Simulation summary

crystal; symmetry; theory; result
Cs₃RbPb₅Po(CO₃)₄F₄; R3m; r²SCAN; mean atomic volume 19.3 Å^3/atom
Sr₇Sn₃N₂; Cmmm; r²SCAN; "G-modulus 30.8 GPa; Young's modulus (Y) 73.8 GPa; Poisson ratio 0.20; ρ 4.74 g cm⁻³; bulk modulus 40.5 GPa; universal anisotropy 0.09"